crystal; space group; functional; energy above hull [meV/atom]; cohesive energy [eV/atom]; states at Fermi level [per eV per atom]; unenhanced Sommerfeld coefficient [mJ/(mol K²)]; density [g/cm³]; formation energy with spin-orbit coupling [eV/atom]
BaNi2Sn; Pmmn; r²SCAN; 113; 3.96; 0.69; 6.48; 6.67; -0.312